First-principles data

| Crystal | Space group | System | Theory | Proportion of heat-carrying phonon scattering due to 4-phonon interactions at 300 K (Peierls-Boltzmann equation, HSE06 hybrid functional) [%] | κ-weighted median phonon MFP (HSE06, BTE, 300 K) [nm] |
|---|---|---|---|---|---|
| monoclinic Au2NiGeO4 | P2/m, #10 | temperature: 300 | HSE06 | 13.4 | 82.1 |